Calculated properties

[r2SCAN] Al₇Co₂Mn₂ in C2/m, no. 12: elastic constant C44 = 96.4 GPa, elastic constant C55 = 79.7 GPa, elastic constant C66 = 103 GPa, elastic constant C15 = 3.0 GPa, elastic constant C25 = 7.3 GPa, elastic constant C35 = -1.5 GPa
[PBEsol+SOC] VTiN in P4/mmm, no. 123: density of electronic states g(E) within roughly 0.2 eV on either side of the Fermi level = 0.780 states/eV per atom, average Fermi velocity = 2.759 10⁵ m/s
[r2SCAN] Ba3AgAl in P21/m: volume per atom = 42 Å3/atom
[r2SCAN] NbSiP in I4/mmm, no. 139: electronic density of states at the Fermi level N(EF) = 0.38 per eV per atom
[r2SCAN] TaPd6Al in P4/mmm: volume per atom = 15 Å3/atom
[r2SCAN] Mo₂SiO₆ in Pnma, no. 62: total magnetic moment per atom = 0.0 μ_B/atom
[r2SCAN] GeSeS₂ in P2₁2₁2₁, no. 19: density ρ = 3.41 g/cc, energy relative to competing phases = 84 meV atom⁻¹, E_coh per atom = 3.28 eV per atom
[r2SCAN+rVV10] amorphous Si₂₉.₁P₃.₆O₆₇.₃ (remark: a learned potential made the glass): density ρ = 2.312 g/cc, modulus of elasticity = 68.267 GPa, average cation coordination number = 4.010, average bond distance = 1.612 angstrom, E_form = -2.882 eV per atom
[HISS] Ti3MoIr2 in Cmmm: calculated band-gap energy = 0.0 eV
[r2SCAN] niobium phosphide in I4₁md, no. 109, dilute Te dopant (remark: it replaces P): dissolution energy at saturation = 1.43 eV, volume change = 10.5 Å³ per solute atom
[PET-OMat-S (machine-learned potential)] Sc₄Te₇Se in P1, no. 1: volume per atom = 30 Å3/atom
[DD-RSH-CAM] Cu6Zn3As4S12 in R3, Cu vacancy, site 9b at 0.04 0.59 0: acceptor ionization energy (0/-) = 0.39 eV, E_CBM - E(0/-) = 1.56 eV
[r2SCAN] Li5NpN4 in Immm: Np 6d orbital occupancy per atom = 2.2, Np 6d-band center vs. VBM (occupied states) = -3.22 eV, Np 5f orbital occupancy per atom = 3.8, Np 5f-band center vs. VBM (occupied states) = -1.69 eV, N 2p orbital occupancy per atom = 4.1, N 2p-band center vs. VBM (occupied states) = -2.12 eV
[r2SCAN] Al₂FeTi in F4̄3m, no. 216, T/K = 300: lattice heat conductivity = 14 W/(m·K), isotopically pure κph = 14 W/(m·K), phonon thermal conductivity for a grain size of 100 nm = 10 W/(m·K), lattice thermal diffusivity (D_lat) = 5.3 mm²/s, CV = 2.63 MJ/(m³ K), heat-capacity-weighted anharmonic linewidth-to-frequency ratio in percent = 1.3
[r2SCAN] Au₄PtMg₅ in P4/mmm, no. 123: mean net atomic charge of Mg from Bader analysis = 1.62 e, mean net atomic charge of Pt from Bader analysis = -1.83 e, mean net atomic charge of Au from Bader analysis = -1.57 e
[r2SCAN+rVV10] SnGaS₃ in P2₁, no. 4: minimum Ga–S interatomic distance = 2.25 angstrom, minimum Sn–S interatomic distance = 2.61 angstrom
[MACE-MPA-0 (machine-learned potential)] InPt₅Ge in P4/mmm, no. 123, (001)-plane biaxial strain: +1.5%: volume per atom = 17 Å3/atom
[r2SCAN] Cu₃FeTi₈ in P4/mmm, no. 123: spectral reflectance R(λ) at 450 nm = 55 %, spectral reflectance R(λ) at 550 nm = 62 %, spectral reflectance R(λ) at 633 nm = 61 %, spectral reflectance R(λ) at 650 nm = 61 %
[PET-MAD-S 1.6+D3(BJ) (machine-learned potential)] InGa4Sb3P2 in Imm2: B0 = 58 GPa
[r2SCAN+rVV10] amorphous Ti50Bi45Ge5 oxide (remark: a learned potential made the glass): cv (harmonic, 500 K) = 0.416 kJ/(kg K), cv (harmonic, 600 K) = 0.429 kJ/(kg K)
[r2SCAN+U] rhombohedral lanthanum nickel manganite in R3̄, no. 148, T/K = 600: cutoff frequency for 50% of the phonon heat transport = 112 cm-1, cutoff frequency for 90% of the phonon heat transport = 427 cm-1
[MACE-MPA-0 (machine-learned potential)] TiNa₂TeO₆ in R3, no. 146: min. optical phonon freq. at Γ (imag. as negative) = 138.6 cm-1
[r2SCAN+rVV10] NaUS3 in P21/m: mean net atomic charge of Na from Bader analysis = 0.86 e, mean net atomic charge of U from Bader analysis = 2.17 e, mean net atomic charge of S from Bader analysis = -1.01 e
[r2SCAN] Be₂Pd₃Sr in P6/mmm, no. 191: Pd quadrupolar coupling magnitude = 197 MHz, highest Pd NQR frequency = 58.7 MHz, EFG Vzz (Be) = -0.34 ×10²¹ V/m², asymmetry parameter η of the Be EFG tensor = 0.00, Be quadrupolar coupling magnitude = 0.436 MHz, highest Be NQR frequency = 0.218 MHz